Simulation summary

crystal & space group & functional & result \\
\hline
Ba2 Cu1 Ga7 & P-4m2, tetragonal & r2SCAN & average partial charge on barium by Bader partitioning 1.20 e; average partial charge on copper by Bader partitioning -0.32 e; average partial charge on gallium by Bader partitioning -0.30 e \\
F12 Fr2 K1 Mo3 & R-3m, rhombohedral & r2SCAN+U & average partial charge on francium by Bader partitioning 0.96 e; average partial charge on potassium by Bader partitioning 0.91 e; average partial charge on molybdenum by Bader partitioning 2.18 e; average partial charge on fluorine by Bader partitioning -0.78 e \\
Co2PdPt & Cmmm & r2SCAN & average partial charge on cobalt by Bader partitioning 0.49 e; average partial charge on palladium by Bader partitioning -0.33 e; average partial charge on platinum by Bader partitioning -0.65 e \\
KTl2BiI6 & R3 & r2SCAN+rVV10 & average partial charge on potassium by Bader partitioning 0.83 e; average partial charge on thallium by Bader partitioning 0.62 e; average partial charge on bismuth by Bader partitioning 1.23 e; average partial charge on iodine by Bader partitioning -0.55 e \\
ordered Rb0.5Na0.5O2 & P-1, triclinic & r2SCAN & average partial charge on rubidium by Bader partitioning 0.88 e; average partial charge on sodium by Bader partitioning 0.91 e; average partial charge on oxygen by Bader partitioning -0.45 e \\
Fe3 Ni2 Rh1 & Cmmm, orthorhombic & r2SCAN & average partial charge on iron by Bader partitioning 0.42 e; average partial charge on nickel by Bader partitioning -0.31 e; average partial charge on rhodium by Bader partitioning -0.65 e \\
Ag2 O7 P2 & C2/c, monoclinic & r2SCAN & average partial charge on silver by Bader partitioning 1.15 e; average partial charge on phosphorus by Bader partitioning 3.85 e; average partial charge on oxygen by Bader partitioning -1.43 e \\
Au1 Si1 Sr1 Zn2 & Imm2, orthorhombic & r2SCAN & average partial charge on strontium by Bader partitioning 1.39 e; average partial charge on gold by Bader partitioning -1.04 e; average partial charge on zinc by Bader partitioning -0.03 e; average partial charge on silicon by Bader partitioning -0.30 e \\
Mg4Te3Se & P-4m2 & r2SCAN+rVV10 & average partial charge on magnesium by Bader partitioning 1.62 e; average partial charge on tellurium by Bader partitioning -1.60 e; average partial charge on selenium by Bader partitioning -1.66 e \\
Ba1 Mo4 Nd2 O16 & C2/c, monoclinic & r2SCAN & average partial charge on barium by Bader partitioning 1.73 e; average partial charge on neodymium by Bader partitioning 2.32 e; average partial charge on molybdenum by Bader partitioning 2.74 e; average partial charge on oxygen by Bader partitioning -1.08 e \\
Ge2 Nd1 Pt2 & P4/nmm, tetragonal & r2SCAN & average partial charge on neodymium by Bader partitioning 1.68 e; average partial charge on platinum by Bader partitioning -1.14 e; average partial charge on germanium by Bader partitioning 0.30 e \\
F11 Pa2 V1 & C2/c, monoclinic & r2SCAN & average partial charge on protactinium by Bader partitioning 3.10 e; average partial charge on vanadium by Bader partitioning 1.84 e; average partial charge on fluorine by Bader partitioning -0.73 e \\
Ag1 Al1 S1 Se1 & Cc, monoclinic & r2SCAN & average partial charge on silver by Bader partitioning 0.40 e; average partial charge on aluminum by Bader partitioning 2.29 e; average partial charge on selenium by Bader partitioning -1.30 e; average partial charge on sulfur by Bader partitioning -1.39 e \\
Fe6OF11 & P1 & r2SCAN+U & average partial charge on iron by Bader partitioning 1.67 e; average partial charge on oxygen by Bader partitioning -1.22 e; average partial charge on fluorine by Bader partitioning -0.80 e \\
Cs1 Pa1 Pt2 Sb2 & P-3m1, trigonal & r2SCAN+rVV10 & average partial charge on cesium by Bader partitioning 0.71 e; average partial charge on protactinium by Bader partitioning 1.96 e; average partial charge on platinum by Bader partitioning -1.25 e; average partial charge on antimony by Bader partitioning -0.09 e \\
Ba2 Ga4 Ge1 In3 & P-4m2, tetragonal & r2SCAN & average partial charge on barium by Bader partitioning 1.26 e; average partial charge on indium by Bader partitioning -0.21 e; average partial charge on gallium by Bader partitioning -0.33 e; average partial charge on germanium by Bader partitioning -0.56 e \\